Computed values

rock-salt MgO, substitutional Zr impurity at the Mg site
functional: HSE06
charge-state transition level (2+/+) referenced to the VBM: 4.89 eV
charge-state transition level (2+/+) under the CBM: 1.65 eV
charge-state transition level (+/0) referenced to the VBM: 5.86 eV
charge-state transition level (+/0) under the CBM: 0.68 eV

FeIr9Ta2 (P4/mmm)
functional: r2SCAN
average partial charge on tantalum by Bader partitioning: 1.80 e
average partial charge on iron by Bader partitioning: 0.93 e
average partial charge on iridium by Bader partitioning: -0.50 e

CNb2Sn MAX phase
functional: revPBE
single-crystal elastic constant C33: 243 GPa
single-crystal elastic constant C44: 90.8 GPa
single-crystal elastic constant C66: 78.0 GPa

BaCuSe3Y (Cmcm)
functional: ensemble Monte Carlo (on r2SCAN's valleys corrected by HSE06)
relative decrease in electron velocity between the peak-velocity field and twice that field: 28 %
peak electron drift velocity: 0.94 10⁷ cm/s
field strength at which the electron drift velocity rises to 90% of its maximum: 94 kV/cm
Monte Carlo electron mobility along the field: 89 cm² V⁻¹ s⁻¹
electric field at peak electron drift velocity: 120 kV/cm
average electron energy at 20 kV/cm: 0.041 eV

Ca4Au3Sn (R-3m)
functional: r2SCAN
volume-normalised absorption cross-section of a small spherical particle in water over 400–700 nm: 39 μm²/μm³
volume-normalised absorption cross-section of a small spherical particle in water over 700–1350 nm: 3.4 μm²/μm³

Al2SSi (I-42d)
functional: HSE12
orientationally averaged effective hole mass (harmonic average): 0.570 m_0

Sc2FeIr5B2 (P4/mbm)
functional: r2SCAN
Fe magnetic moment: 3.40 μ_B

BaO6SnTe (P-31c)
functional: HSE06
theoretical E_gap: 4.6 eV

S2TlYb (R-3m), at 300 K
functional: r2SCAN
median phonon group velocity (heat-carrying modes, minimum-κ direction): 0.95 km s⁻¹
median lifetime of phonons carrying heat along the worst-conducting direction: 12 ps

Cu6La4MgS10 (P-1)
functional: r2SCAN
E above hull: 5 meV/atom
E_coh: 4.84 eV/atom
density: 5.22 g/cc

Ge3S2Se (P2_1/m)
functional: GW (G₀W₀@r2SCAN)
theoretical E_gap: 1.0 eV

Cr2S3 (R-3c)
functional: r2SCAN
main component Vzz of the EFG tensor at Cr: 0.196 ×10²¹ V/m²
ηQ(Cr): 0.00
absolute value of the nuclear quadrupole coupling constant of chromium: 0.709 MHz
highest Cr NQR frequency: 0.355 MHz
main component Vzz of the EFG tensor at S: -4.48 ×10²¹ V/m²
ηQ(S): 0.01

Cs2SeI4 (I4/mmm), +3% biaxial strain in the (001) plane
functional: r2SCAN
softest optical mode frequency at q = 0 (negative if unstable): 17.52 cm-1
mean clamped-ion dielectric constant: 3.389
mean long-wavelength refractive index: 1.841

C2K2Pt (P-3m1)
functional: r2SCAN
∂Eg/∂p: 31.0 meV/GPa
theoretical dE_g/d ln V: -0.92 eV
theoretical dE_g^dir/d ln V: -0.99 eV
B: 29.6 GPa

CoNi5 (P4/mmm)
functional: r2SCAN + SOC
spin contribution to the magnetization: 1.05 T

Cl8Na2OsSr (P2/m)
functional: r2SCAN+rVV10
average Bader volume per Na atom: 9.4 Å^3
average Bader volume per Sr atom: 19.4 Å^3
average Bader volume per Os atom: 13.8 Å^3
average Bader volume per Cl atom: 32.4 Å^3